Computed values

Task: estimate the r2SCAN meta-GGA result for the (Cᵢ–Cᵢ) defect complex in 4H-carborundum.
Answer: binding energy Eb for Cᵢ⁺ + Cᵢ⁺ -> (Cᵢ–Cᵢ)²⁺ (> 0 is attractive) 3.20 eV, binding energy Eb for Cᵢ⁰ + Cᵢ⁺ -> (Cᵢ–Cᵢ)⁺ (> 0 is attractive) 4.31 eV and binding energy Eb for Cᵢ⁰ + Cᵢ⁰ -> (Cᵢ–Cᵢ)⁰ (> 0 is attractive) 4.94 eV

Task: estimate the HSE06 hybrid DFT result for F on O's site next to N on O's site in cubic Sc2O3 (Ia-3).
Answer: binding energy Eb for F_O⁺ + N_O²⁺ -> (F_O–N_O)³⁺ (> 0 is attractive) -0.33 eV, binding energy Eb for F_O⁺ + N_O⁺ -> (F_O–N_O)²⁺ (> 0 is attractive) -0.09 eV, binding energy Eb for F_O⁺ + N_O⁰ -> (F_O–N_O)⁺ (> 0 is attractive) 0.10 eV, binding energy Eb for F_O⁺ + N_O⁻ -> (F_O–N_O)⁰ (> 0 is attractive) 0.34 eV, binding energy Eb for F_O⁰ + N_O⁻ -> (F_O–N_O)⁻ (> 0 is attractive) 0.05 eV and binding energy Eb for F_O⁻ + N_O⁻ -> (F_O–N_O)²⁻ (> 0 is attractive) -0.21 eV

Q: What does r2SCAN meta-GGA give for the (P_Si–V_O) defect complex in alpha-quartz silicon(IV) oxide?
A: The binding energy Eb for P_Si⁺ + V_O⁰ -> (P_Si–V_O)⁺ (> 0 is attractive) is 0.59 eV and the binding energy Eb for P_Si⁰ + V_O⁰ -> (P_Si–V_O)⁰ (> 0 is attractive) is 1.43 eV.

Q: What does HSE06 hybrid DFT give for the (Mg_In–Si_In) defect complex in bixbyite diindium trioxide (Ia-3)?
A: The binding energy Eb for EF = Ev + Eg/2 (> 0 is attractive) is 0.45 eV, the binding energy Eb for n-type limit, EF = Ec (> 0 is attractive) is 0.45 eV and the binding energy Eb for neutral pair from neutral constituents (> 0 is attractive) is 2.29 eV.

Task: estimate the PBE0 result for the (Sr_Hf–Sr_Hf) defect complex in baddeleyite-type hafnium(IV) oxide (remark: the host may rearrange around Sr_Hf–Sr_Hf(-2); the host may rearrange around Sr_Hf(0)).
Answer: binding energy Eb for Sr_Hf²⁻ + Sr_Hf⁰ -> (Sr_Hf–Sr_Hf)²⁻ (> 0 is attractive) 1.25 eV

Q: What does r2SCAN meta-GGA give for C on Si's site next to a vacancy of Si in zinc-blende SiGe (F-43m) (an ordered alloy) (remark: C_Si–v_Si can rearrange into a lower defect; C_Si(0) can rearrange into a lower defect)?
A: The binding energy Eb for C_Si⁰ + V_Si⁺ -> (C_Si–V_Si)⁺ (> 0 is attractive) is 0.10 eV and the binding energy Eb for C_Si⁰ + V_Si⁻ -> (C_Si–V_Si)⁻ (> 0 is attractive) is 0.13 eV.